{"compound": "ZrNbN", "space_group": "P4/mmm", "system": "spin-orbit: if heavy", "method": "anisotropic Eliashberg theory in r2SCAN", "superconducting temperature by anisotropic Eliashberg theory in r2SCAN, with any correction for spin-orbit coupling [K]": 7.5}